Simulation summary

| Formula | Symmetry | System | Theory | Hole conductivity effective mass (HSE06 bands) [m_0] |
|---|---|---|---|---|
| 2H-MoS₂ | P6₃/mmc, #194 | - | a thermal average over PBEsol's bands (fitted to HSE06's) | 0.723 |
| Bi₂TeSe₂ | P3̄m1, #164 | carriers: holes | a thermal average over PBEsol's bands (fitted to HSE06's, with spin-orbit coupling) | 0.902 |